Computed values

DFT (r2SCAN) run on TlCu3S2 (C2/m, monoclinic) finished: K/G = 2.89, speed of sound (longitudinal) = 3.23 km/s, transverse speed of sound = 1.57 km/s, Debye-averaged speed of sound = 1.76 km/s, Θ_D = 201 K, lower limit of lattice thermal conductivity = 0.52 W/mK